Computed values

Task: estimate the SevenNet-0 (machine-learned potential) result for RbVCl6 in No. 44.
Answer: volume of the unit cell (Z = 2) 513.6 Å³ and volume per atom 32.10 Å³

Q: What does GGA-PBEsol give for ordered Al0.5In0.5 in No. 43?
A: The volume of the unit cell is 682.5 Å³ and the number of atoms in the cell is 32.